Simulation summary

Formula; Space group; System; Theory; Remark; Result
monoclinic NaGeNbO₅; P2₁/c, monoclinic; temperature: 600 K; r2SCAN; -; "upper cut-off frequency enclosing 50% of the integrated spectral thermal conductivity κ(ω) 59 1/cm; upper cut-off frequency enclosing 90% of the integrated spectral thermal conductivity κ(ω) 395 1/cm"
orthorhombic IrRhMoV; Pmmm, orthorhombic; -; r2SCAN; -; "3d-projected electron count per V site in the occupied bands 3.8; centre of gravity of the occupied V 3d states with respect to the Fermi energy -1.88 eV; 4d-projected electron count per Mo site in the occupied bands 5.2; centre of gravity of the occupied Mo 4d states with respect to the Fermi energy -2.84 eV; 4d-projected electron count per Rh site in the occupied bands 8.2; centre of gravity of the occupied Rh 4d states with respect to the Fermi energy -3.18 eV"
BaVMnP2; I-4m2; -; PBEsol+DMFT; -; "highest long-lived on-site d-electron moment in the paramagnetic (PM) phase 1.917 Bohr magnetons; maximum equal-time d-shell moment 2.611 Bohr magnetons"
trigonal CuAg₈; P3̄1m, trigonal; -; MEAM (force field); -; V/N 16.3 Å^3/atom
orthorhombic NiC₂N₄H₂; Pnnm, orthorhombic; temperature: 300 K; r2SCAN; -; isochoric heat capacity per unit volume 2.31 MJ/(m³ K)
monoclinic PtVTiS₆; Cm, monoclinic; -; r2SCAN+rVV10; -; largest local spin magnetic moment μ_spin 1.192 Bohr magnetons
Cs3Hg2CdBr9; P-3m1; -; r2SCAN+rVV10; -; "partial DOS of Hg 5d states at E_F per eV and Hg atom 0.038; partial DOS of Cd 4d states at E_F per eV and Cd atom 0.012; partial DOS of Br 4p states at E_F per eV and Br atom 0.063"
monolayer BiOCl on 1T-TaS2; -; -; r2SCAN+rVV10 with HSE06 band edges; this method failed a lab check: a barrier's change between two contacts, against spectra; hole barrier height 2.89 eV